Simulation summary

Mg3FeO4 [#12] (start: HSE06) was studied in DFT (HSE06), where its HSE06 starting-point band gap for G0W0 equals 2.97 eV.